Task: estimate the r2SCAN result for trigonal LiBaPt2Sn2 (P-3m1).
Answer: interband ε2 (3 eV) 7.3 and interband ε2 (5 eV) 6.3

Task: estimate the r2SCAN result for tetragonal Sc4N3 (I4/mmm).
Answer: resistivity from phonons at 300 K (in the basal plane) 26.36 μΩ cm, resistivity from phonons at 300 K (along c) 29.79 μΩ cm, electron-phonon coupling constant λ 0.257 and electrons' mean free path at 300 K 7.832 nm

Q: What does HSEsol give for thiospinel MnCr2S4?
A: The energy of formation is -1.16 eV/atom.

Task: estimate the r2SCAN result for hexagonal CaRh3Sn2 (P6mm).
Answer: interband ε2 (0.5 eV) 25, interband ε2 (0.75 eV) 13, interband ε2 (1 eV) 15, interband ε2 (1.25 eV) 23, interband ε2 (1.5 eV) 20 and interband ε2 (2 eV) 12

Task: estimate the r2SCAN result for tetragonal CaMg2Rh2 (P4/mbm).
Answer: states at the Fermi level per eV per atom of its element (Ca 3d) 0.19 and states at the Fermi level per eV per atom of its element (Rh 4d) 0.31

Q: What does PET-OMAD-S (machine-learned potential) give for monoclinic SrZnIn (C2/m)?
A: The volume is 25.6 Å³/atom.

Task: estimate the r²SCAN+U+rVV10 result for triclinic TlSn2VBr8 (P-1).
Answer: mean electron mass 5.00 m_e

Q: What does HSE06+D3 give for zircon ErVO4?
A: The energy of formation is -3.15 eV/atom.

Q: What does r2SCAN give for orthorhombic TaWIr2 (Pmma)?
A: The wavelength (dip in reflectance) is 630 nm and the reflectance (dip in reflectance) is 50 %.

Task: estimate the HSE06 result for tetragonal MoPd3 (I4/mmm).
Answer: volume 14.6 Å³/atom

Task: estimate the PBEsol+SOC result for cubic ScTiFe4 (F-43m) (remark: doubtful).
Answer: net moment 1.00 μB/atom

Q: What does r2SCAN give for Ag2CuInS4 (I-4) (remark: metallic, and in good metals electrons carry most of the heat)?
A: The bulk over shear modulus is 6.01, the longitudinal sound speed is 4.10 km/s, the transverse sound speed is 1.51 km/s, the mean sound speed is 1.72 km/s, the Debye temperature is 183 K and the minimum lattice thermal conductivity is 0.51 W/(m K).

Task: estimate the r2SCAN result for tetragonal Er2Ni2Sn (P4/mbm).
Answer: shear modulus 39.9 GPa, Young's modulus 105 GPa, Poisson ratio 0.32, density 9.98 g/cm³, hydrostatic bulk modulus 98.0 GPa and universal anisotropy index 0.41

Q: What does r²SCAN+rVV10 give for Tl2CuSnS4 (I-4)?
A: The electron density of states mass is 6.8 m_e, the effective density of conduction states at 300 K is 4.4e+20 per cm³, the distance to the next conduction band of its spin is 1.71 eV, the hole mass is 1.4 m_e, the hole density of states mass is 3.3 m_e and the effective density of valence states at 300 K is 1.5e+20 per cm³.

Task: estimate the r2SCAN result for NbWMn6 (P4/mmm).
Answer: theoretical band gap 0.00 eV

Q: What does HSE06 give for orthorhombic CsAc2F7 (Cmmm)?
A: The theoretical band gap is 7.64 eV.

Q: What does r2SCAN give for cubic Y4C3 (I-43d)?
A: The electrons per atom (filled shells, Y 4d) is 1.9, the electrons per atom (filled shells, C 2p) is 3.4 and the band centre from the valence band top (filled shells, C 2p) is -1.55 eV.

Task: estimate the r²SCAN+U result for triclinic Rb2Cu(H2P2O7)2·2H2O (P-1).
Answer: mean Bader basin volume (Rb) 27.0 Å³, mean Bader basin volume (Cu) 9.2 Å³, mean Bader basin volume (H) 1.6 Å³, mean Bader basin volume (P) 2.9 Å³ and mean Bader basin volume (O) 17.4 Å³

Task: estimate the r²SCAN+rVV10 result for triclinic ZnIn2Se3S (P1) (calculated at 300 K).
Answer: frequency below which heat is carried in 100 nm grains (50%) 42 cm-1 and frequency below which heat is carried in 100 nm grains (90%) 77 cm-1

Task: estimate the r2SCAN result for tetragonal ZrRhPdZn (I-4m2).
Answer: reflectance (450 nm) 49 %, reflectance (550 nm) 50 %, reflectance (633 nm) 51 % and reflectance (650 nm) 51 %

Task: estimate the r²SCAN+U result for monoclinic BaCaNiF7 (P21/c).
Answer: field gradient Vzz (Ba) 7.93 ×10²¹ V/m², field gradient's asymmetry (Ba) 0.38, quadrupole coupling size (Ba) 45.2 MHz, highest NQR line (Ba) 23.2 MHz, field gradient Vzz (Ca) 2.97 ×10²¹ V/m² and field gradient's asymmetry (Ca) 0.24

Q: What does r²SCAN+rVV10 give for monoclinic NaLiTeSe3 (P21/m)?
A: The quadrupole coupling size (Li) is 0.039 MHz, the highest NQR line (Li) is 0.020 MHz, the field gradient Vzz (Te) is 1.63 ×10²¹ V/m² and the field gradient's asymmetry (Te) is 1.

Task: estimate the r2SCAN result for rhombohedral Ti4Co3Ni (R-3m).
Answer: energy of formation -0.38 eV/atom

Q: What does HSE06 give for interstitial C (C_{i}) diffusion in β-Ga2O3 (net charge +4)?
A: The migration barrier (along [0 1 0]) is 1.45 eV.

Q: What does r2SCAN give for monoclinic ordered Rb0.5K0.5F3 (C2/m)?
A: The quadrupole coupling size (K) is 4.64 MHz and the highest NQR line (K) is 2.34 MHz.

Task: estimate the r²SCAN+rVV10 with HSE06 band edges result for interstitial H (H_{i}) in hexagonal WMoTe2Se2 (P-6m2) (under the most favorable growth conditions for the defect).
Answer: formation energy with Fermi level at valence band top (charge +1) 0.29 eV and formation energy with Fermi level at valence band top (charge 0) 1.31 eV

Task: estimate the r2SCAN result for orthorhombic KMg2ReN4 (Pmn21).
Answer: field gradient Vzz (K) 2.40 ×10²¹ V/m², field gradient's asymmetry (K) 0.21, quadrupole coupling size (K) 3.50 MHz, highest NQR line (K) 1.76 MHz, field gradient Vzz (Mg) 1.35 ×10²¹ V/m² and field gradient's asymmetry (Mg) 0.11

Task: estimate the r²SCAN+rVV10 result for monoclinic C7H3KN2O6 (C2/c).
Answer: electrons per atom (filled shells, K 3p) 6.0, band centre from the valence band top (filled shells, K 3p) -11.05 eV, electrons per atom (filled shells, C 2p) 2.5, band centre from the valence band top (filled shells, C 2p) -4.97 eV, electrons per atom (filled shells, O 2p) 4.5 and band centre from the valence band top (filled shells, O 2p) -3.15 eV

Q: What does DD-RSH-CAM give for Sn substituting for Zn in ilmenite-type ZnGeO3 (R-3) (1 in 8)?
A: The theoretical widest gap near the Fermi level is 3.223 eV and the theoretical gap between filled and empty levels is 2.876 eV.

Q: What does r2SCAN give for Y3Cu2Ge3 (Cmcm)?
A: The states at the Fermi level per eV per atom of its element (Y 4d) is 0.57, the states at the Fermi level per eV per atom of its element (Cu 3d) is 0.093, the states at the Fermi level per eV per atom of its element (Ge 4s) is 0.017 and the states at the Fermi level per eV per atom of its element (Ge 4p) is 0.23.

Task: estimate the r2SCAN result for the (10-10) facet of trigonal Zr2Ni4ZnAl (P-3m1) (7.0 Å thick film).
Answer: density of states within about 0.2 eV of the Fermi level 0.601 states/eV per atom

Task: estimate the r²SCAN+rVV10 shifted to the HSE06 gap result for C23H18Ag2N12 (P1).
Answer: refractive index at long wavelengths 1.75, electronic permittivity 3.06, refractive index at 589 nm 1.79, birefringence at long wavelengths 0.283, birefringence at 589 nm 0.315 and Abbe number 23